According to PBEsol+DMFT, ordered GdNiSn0.5Ge0.5 (space group P-6m2, #187) (superlattice with a 1 + 1 repeat) has an electronic heat capacity coefficient γ of 5.439 mJ/(mol K²).

According to PBEsol+DMFT, Al2NiSc (space group Cmcm, #63) has an electronic heat capacity coefficient γ of 4.456 mJ/(mol K²).

According to PBEsol+DMFT, Sr2RhFeGe2 (space group P-4m2) has an electronic heat capacity coefficient γ of 12.906 mJ/(mol K²).

According to PBEsol+DMFT, GaPdNb (space group I4mm, #107) has an electronic heat capacity coefficient γ of 2.988 mJ/(mol K²).

At the PBEsol+DMFT level, Ga2Co4VMg (space group P4/mmm, #123) shows an electronic heat capacity coefficient γ of 28.512 mJ/(mol K²).

According to PBEsol+DMFT, RuS2 (space group P42/mnm, #136) has an electronic heat capacity coefficient γ of 3.024 mJ/(mol K²).

According to PBEsol+DMFT, NbS (space group P-6m2, #187) has an electronic heat capacity coefficient γ of 3.486 mJ/(mol K²).

According to PBEsol+DMFT, NbFeP (space group Pnma) has an electronic heat capacity coefficient γ of 2.352 mJ/(mol K²).

According to PBEsol+DMFT, CoTaP (space group Pnma, #62) has an electronic heat capacity coefficient γ of 6.267 mJ/(mol K²).

At the PBEsol+DMFT level, CuCoRhW (space group F-43m, #216) (lattice fixed to that of NbRhCoCu) shows an electronic heat capacity coefficient γ of 15.804 mJ/(mol K²).

According to PBEsol+DMFT, AuNiHfTi (space group P4mm, #99) has an electronic heat capacity coefficient γ of 6.784 mJ/(mol K²).

According to PBEsol+DMFT, HfVS2Se2 (space group C2/m, #12) has an electronic heat capacity coefficient γ of 25.668 mJ/(mol K²).